CdHg3Mg4S2Se6 (space group Cm) by PBEsol+D3(BJ) -> theoretical band-gap energy 0.6 eV
PaPu6O12 (space group R-3) by r²SCAN+U -> theoretical band-gap energy 0.0 eV
CsH2SI (space group Pmma) by HSE06 (remark: doubtful: it relaxed to a cell whose proportions differ from the given one's by over 8%) -> theoretical band-gap energy 4.8 eV
Sr3MgTc2O9 (space group P-3m1) by HSE06 -> theoretical band-gap energy 1.4 eV
Ca2AuSb (space group Fm-3m) by HSE06 -> theoretical band-gap energy 0.4 eV
calcium ferrite-type CaAl2O4 (space group Pnma), +3% biaxial strain in the (001) plane by r²SCANh -> theoretical band-gap energy 6.6 eV
CaAgIrF6 (space group P-31c) by HSE06 -> theoretical band-gap energy 3.9 eV
Rb2TiBr5 (space group P4/mmm) by PBEsol+DMFT -> theoretical band-gap energy 0.5 eV
Sr2ThLi2Se5 (space group C2/m) by HSE06 -> theoretical band-gap energy 2.0 eV
C16H24AgKN4O12 (space group I4/m) by HSE06 -> theoretical band-gap energy 3.4 eV
Rb2CoBr2F2 (space group C2/m) by HSE06 -> theoretical band-gap energy 4.7 eV
V6Cr3Mn (space group P21/m) by r2SCAN -> theoretical band-gap energy 0.0 eV